Computed values

| crystal | space group | functional | Sb s character of the valence band edge [%] |
|---|---|---|---|
| SbF₃ | C2/m | r²SCAN+rVV10 | 42 |